DFT results

orthorhombic InTi5 (#65) by PBEsol+DMFT -> γ_el 25.158 mJ/(mol K²)
orthorhombic Al4CaFe (#51) by DFT-r2SCAN -> convex hull distance ΔE_hull 49 meV atom⁻¹, E_coh 3.78 eV atom⁻¹, D(E_F) 0.29 per eV per atom, unrenormalized Sommerfeld coefficient γ_0 4.14 mJ/(mol K²), calculated density 3.17 g/cm3
orthorhombic AuLaZn2 (#63) by DFT-r2SCAN -> convex hull distance ΔE_hull 19 meV atom⁻¹, E_coh 3.15 eV atom⁻¹, D(E_F) 0.56 per eV per atom, unrenormalized Sommerfeld coefficient γ_0 5.28 mJ/(mol K²), calculated density 9.43 g/cm3, DFT+SOC formation energy -0.594 eV atom⁻¹
BaBi2O6 (P-31m) by DFT-r2SCAN -> S_vib(50 K) 29.7 J/(mol K), S_vib(100 K) 76.5 J/(mol K), S_vib(200 K) 159.3 J/(mol K), S_vib(298 K) 225.0 J/(mol K), S_vib(600 K) 364.5 J/(mol K), S_vib(1000 K) 474.3 J/(mol K)
hexagonal Er2RhSi3 (#194) by DFT-r2SCAN -> convex hull distance ΔE_hull 0.0 meV atom⁻¹, D(E_F) 0.25 per eV per atom, unrenormalized Sommerfeld coefficient γ_0 3.54 mJ/(mol K²), calculated density 7.82 g/cm3
In3BP4 (P-4m2) by DFT-r2SCAN -> wavenumber of the lowest-lying optical phonon at the Brillouin zone centre (negative if imaginary) 53.27 1/cm, direction-averaged CLTE at 300 K 6.641 ppm/°C, Grüneisen constant γ at 300 K 0.951, Cp (300 K) 175.44 J/(mol K), entropy at 298.15 K 222.72 J/(mol K)
B2 VRu (Pm-3m) by DFT-r2SCAN -> C_V,m at 50 K 13.2 J/(mol K), C_V,m at 100 K 31.0 J/(mol K), C_V,m at 200 K 43.6 J/(mol K), C_V,m at 298 K 46.8 J/(mol K), C_V,m at 600 K 49.2 J/(mol K), C_V,m at 1000 K 49.6 J/(mol K)
Y8Pd24Al (Pm-3m) by DFT-r2SCAN -> convex hull distance ΔE_hull 0.0 meV atom⁻¹, E_coh 5.01 eV atom⁻¹, D(E_F) 0.20 per eV per atom, unrenormalized Sommerfeld coefficient γ_0 15.2 mJ/(mol K²), calculated density 9.62 g/cm3